Calculated properties

[PBE] TiCdO2S [No. 123]: conventional cell volume = 75.00 Å³, number of atoms in the cell = 5
[r2SCAN] HgZn3Pd4La2 [No. 21]: conventional cell volume = 402.9 Å³, number of atoms in the cell = 20
[r2SCAN] Pt9La2Ba [No. 166]: conventional cell volume (hexagonal axes) = 707.8 Å³, number of atoms in the cell = 36
[PBEsol] PtTi2Si2 [No. 127]: conventional cell volume = 144.8 Å³, number of atoms in the cell = 10
[PBE] NbSc2SrO6 [No. 155]: conventional cell volume (hexagonal axes) = 394.8 Å³, number of formula units Z = 3
[MACE-MPA-0 (machine-learned potential)] Ni2RhW [No. 139]: conventional cell volume (8 atoms) = 103.8 Å³
[r2SCAN] Pb2MgB2O6 [No. 12]: conventional cell volume (Z = 2) = 260.5 Å³
[PET-OMat-S+D3(BJ) (machine-learned potential)] Sb2GaP2As [Cm]: conventional cell volume (Z = 4) = 641.6 Å³
[r2SCAN] In5Mn [No. 140]: conventional cell volume = 578.9 Å³, number of formula units Z = 4
[PBEsol] VC [P-6m2]: conventional cell volume (2 atoms) = 18.09 Å³
[r²SCAN50] TaAs (tantalum monoarsenide) [No. 109]: conventional cell volume = 132.8 Å³, number of formula units Z = 4
[r²SCAN+rVV10] Sc2CsBr6 [No. 12]: conventional cell volume = 661.7 Å³, number of atoms in the cell = 18
[r2SCAN] Au2RuOs3Sc6 [No. 107]: conventional cell volume (Z = 2) = 414.7 Å³
[HSE06] PtRh3 [P4/mmm]: conventional cell volume = 55.60 Å³, number of atoms in the cell = 4
[PBEsol] GaCu3 [No. 59]: conventional cell volume = 97.29 Å³, number of formula units Z = 2, volume per atom = 12.16 Å³
[SG4] YScS [P4/nmm]: conventional cell volume (6 atoms) = 115.5 Å³, volume per atom = 19.25 Å³